La5Ge2P2 [#64]; r2SCAN+rVV10; N_5d(E_F) of La in states/(eV·La atom) 1.17; N_4f(E_F) of La in states/(eV·La atom) 0.092; N_4s(E_F) of Ge in states/(eV·Ge atom) 0.011; N_4p(E_F) of Ge in states/(eV·Ge atom) 0.20; N_3p(E_F) of P in states/(eV·P atom) 0.078
Al3ZnSc2 [#69]; r²SCAN; Zn-site V_zz 3.66 ×10²¹ V/m²; η of the EFG at Zn 0.02; modulus of the zinc nuclear quadrupole coupling e²Qq/h 10.8 MHz; Zn NQR frequency ν_NQR (highest line) 3.24 MHz